- Cu8Hg3AuGe4Te8S8 in Cm: r2SCAN unit cell volume (64 atoms) 1536 Å³